At the r²SCAN level, orthorhombic MgCd(111) (No. 51) shows a γ_surf of 0.7 J/m2. At the r2SCAN+rVV10 with HSE06 band edges level, a Co interstitial in α-As₂Se₃ shows a FWHM at 300 K of the luminescence from hole capture by a centre of charge -1 of 0.28 eV. According to PBEsol, orthorhombic Ti₂RuCoSi₂(100) (No. 31) (7.6 Å film) has a near-Fermi-level density of states (DOS, window half-width ≈ 0.2 eV) of 0.857 states/eV per atom. At the r²SCAN level, V6Mo5Si (Immm) shows a V 3d PDOS at EF (states/eV/V atom) of 0.66, a Mo 4d PDOS at EF (states/eV/Mo atom) of 0.34 and a Si 3p PDOS at EF (states/eV/Si atom) of 0.20.